DFT results

compound; space group; method; volume of the conventional unit cell [Å³]; number of formula units Z; volume per atom [Å³]
Ni3Ag2CuSn2; #6; r²SCAN; 118.3; 1; 14.79
SrCu2Ge2; #139; GGA-PBEsol; 180.2; 2; 18.02